Al4C2SeS (I-4, #82) / r2SCAN meta-GGA / static k value: 10.3
YNiSb (F-43m) / r2SCAN meta-GGA / static k value: 19.7
CsCu3SSe (P3m1, #156) / GGA-PBEsol / static k value: 7.5
ordered Mg0.25Cd0.75Se (P-43m, #215) / r2SCAN meta-GGA / static k value: 9.0